Crystal & Symmetry & Functional & Result \\
\hline
AgAlSe2 & P42/m & r2SCAN+rVV10 & V$_{zz}$(Ag) -20.1 ×10²¹ V/m²; Ag quadrupolar asymmetry parameter η$_{Q}$ 0.23; V$_{zz}$(Al) -0.51 ×10²¹ V/m²; Al quadrupolar asymmetry parameter η$_{Q}$ 0.00; unsigned quadrupole coupling constant (QCC) of Al 1.80 MHz; highest nuclear quadrupole resonance frequency of aluminum 0.540 MHz \\
Au5 Pd6 Y1 & Cmmm, orthorhombic & r²SCAN & V$_{zz}$(Y) 2.20 ×10²¹ V/m²; Y quadrupolar asymmetry parameter η$_{Q}$ 0.92 \\
Cu1 La1 Se2 Sn1 Te1 & Cmcm, orthorhombic & r2SCAN+rVV10 & V$_{zz}$(La) 1.93 ×10²¹ V/m²; La quadrupolar asymmetry parameter η$_{Q}$ 0.72; unsigned quadrupole coupling constant (QCC) of La 9.64 MHz; highest nuclear quadrupole resonance frequency of lanthanum 1.95 MHz; V$_{zz}$(Cu) 1.85 ×10²¹ V/m²; Cu quadrupolar asymmetry parameter η$_{Q}$ 0.82 \\
Mo1 V5 W6 & Immm, orthorhombic & r²SCAN & V$_{zz}$(Mo) -0.33 ×10²¹ V/m²; Mo quadrupolar asymmetry parameter η$_{Q}$ 0.35; unsigned quadrupole coupling constant (QCC) of Mo 0.176 MHz; highest nuclear quadrupole resonance frequency of molybdenum 0.052 MHz \\
SrLa2Ni & R3m & r²SCAN & V$_{zz}$(Sr) 0.32 ×10²¹ V/m²; Sr quadrupolar asymmetry parameter η$_{Q}$ 0.00; unsigned quadrupole coupling constant (QCC) of Sr 2.38 MHz; highest nuclear quadrupole resonance frequency of strontium 0.397 MHz; V$_{zz}$(Ni) -1.10 ×10²¹ V/m²; Ni quadrupolar asymmetry parameter η$_{Q}$ 0.00 \\
Ge1 Li1 O5 U1 & C2/c, monoclinic & r2SCAN+U & V$_{zz}$(Li) -0.31 ×10²¹ V/m²; Li quadrupolar asymmetry parameter η$_{Q}$ 0.97; unsigned quadrupole coupling constant (QCC) of Li 0.299 MHz; highest nuclear quadrupole resonance frequency of lithium 0.171 MHz; V$_{zz}$(Ge) 1.95 ×10²¹ V/m²; Ge quadrupolar asymmetry parameter η$_{Q}$ 0.55 \\
Nb3O7Cl & Pnma & r²SCAN & V$_{zz}$(Cl) 10.2 ×10²¹ V/m²; Cl quadrupolar asymmetry parameter η$_{Q}$ 0.30; unsigned quadrupole coupling constant (QCC) of Cl 20.1 MHz; highest nuclear quadrupole resonance frequency of chlorine 10.2 MHz \\
Ba2 Bi1 O6 Tl1 & C2/m, monoclinic & r²SCAN & V$_{zz}$(Bi) 2.98 ×10²¹ V/m²; Bi quadrupolar asymmetry parameter η$_{Q}$ 1; unsigned quadrupole coupling constant (QCC) of Bi 30.4 MHz; highest nuclear quadrupole resonance frequency of bismuth 4.63 MHz \\
Rh1 Te4 Zr2 & C2/m, monoclinic & r2SCAN+rVV10 & V$_{zz}$(Rh) 2.58 ×10²¹ V/m²; Rh quadrupolar asymmetry parameter η$_{Q}$ 0.89; V$_{zz}$(Zr) -3.33 ×10²¹ V/m²; Zr quadrupolar asymmetry parameter η$_{Q}$ 0.27; unsigned quadrupole coupling constant (QCC) of Zr 14.2 MHz; highest nuclear quadrupole resonance frequency of zirconium 4.19 MHz \\
Au5 Ca6 Sb1 & Immm, orthorhombic & r²SCAN & V$_{zz}$(Sb) -2.99 ×10²¹ V/m²; unsigned quadrupole coupling constant (QCC) of Sb 39.3 MHz; highest nuclear quadrupole resonance frequency of antimony 11.7 MHz \\
As2 K2 P1 & Fmmm, orthorhombic & r2SCAN+rVV10 & V$_{zz}$(As) -19.6 ×10²¹ V/m²; As quadrupolar asymmetry parameter η$_{Q}$ 0.61; unsigned quadrupole coupling constant (QCC) of As 147 MHz; highest nuclear quadrupole resonance frequency of arsenic 78.1 MHz; V$_{zz}$(P) -7.19 ×10²¹ V/m²; P quadrupolar asymmetry parameter η$_{Q}$ 0.84 \\
Cl3 I1 Nb1 & Immm, orthorhombic & r2SCAN+rVV10 & V$_{zz}$(Nb) -3.43 ×10²¹ V/m²; Nb quadrupolar asymmetry parameter η$_{Q}$ 0.66; unsigned quadrupole coupling constant (QCC) of Nb 26.6 MHz; highest nuclear quadrupole resonance frequency of niobium 4.27 MHz; V$_{zz}$(I) -31.6 ×10²¹ V/m²; I quadrupolar asymmetry parameter η$_{Q}$ 0.09 \\
Ca1 Zn6 Zr2 & P6/mmm, hexagonal & r²SCAN & V$_{zz}$(Zr) -9.05 ×10²¹ V/m²; Zr quadrupolar asymmetry parameter η$_{Q}$ 0.00; unsigned quadrupole coupling constant (QCC) of Zr 38.5 MHz; highest nuclear quadrupole resonance frequency of zirconium 11.6 MHz; V$_{zz}$(Zn) 6.17 ×10²¹ V/m²; Zn quadrupolar asymmetry parameter η$_{Q}$ 0.52 \\
Cd2 Cs4 Ge1 Pb1 & Amm2, orthorhombic & r²SCAN & V$_{zz}$(Cd) -24.4 ×10²¹ V/m²; Cd quadrupolar asymmetry parameter η$_{Q}$ 0.33; V$_{zz}$(Pb) -14.7 ×10²¹ V/m²; Pb quadrupolar asymmetry parameter η$_{Q}$ 0.68; V$_{zz}$(Ge) 2.90 ×10²¹ V/m²; Ge quadrupolar asymmetry parameter η$_{Q}$ 0.19 \\
Br3 K4 N2 & C2/c, monoclinic & r2SCAN+rVV10 & V$_{zz}$(N) 9.87 ×10²¹ V/m²; N quadrupolar asymmetry parameter η$_{Q}$ 0.05; unsigned quadrupole coupling constant (QCC) of N 4.88 MHz; highest nuclear quadrupole resonance frequency of nitrogen 3.72 MHz \\
Ba1 N7 Si4 Y1 & P6$_{3}$mc, hexagonal & r²SCAN & V$_{zz}$(Ba) -0.11 ×10²¹ V/m²; Ba quadrupolar asymmetry parameter η$_{Q}$ 0.00; unsigned quadrupole coupling constant (QCC) of Ba 0.627 MHz; highest nuclear quadrupole resonance frequency of barium 0.313 MHz; V$_{zz}$(Y) -1.40 ×10²¹ V/m²; Y quadrupolar asymmetry parameter η$_{Q}$ 0.00 \\